Calculated properties

Formula  Symmetry  Theory  Result
CuGeSeTe  P4/mmm  r2SCAN  unit-cell volume (Z = 1) 84.65 Å³
Cu2CdSiTe4  Ama2  SevenNet-l3i5 (machine-learned potential)  volume of the conventional unit cell (Z = 4) 917.1 Å³; volume per atom 28.66 Å³